Calculated properties

LiRhSi [P4/nmm, #129] | r2SCAN meta-GGA | bulk elastic modulus: 71 GPa